Task: estimate the DFT (r2SCAN) result for Ni4Be4P in R3m.
Answer: phonon-limited resistivity at room temperature along the most conductive direction (r2SCAN) 12.20 μΩ-cm, maximum-to-minimum directional resistivity ratio from the r²SCAN functional 1.34, phonon contribution to the resistivity at 77 K (Ziman formula, r2SCAN meta-GGA) 1.18 μΩ-cm, phonon-limited (1/ρ)(dρ/dT) at room temperature from r2SCAN 0.426 % per K, Drude momentum relaxation time at room temperature calculated with r²SCAN 15.8 fs and unscreened plasma frequency ω$_p$ from the r²SCAN functional 4.82 eV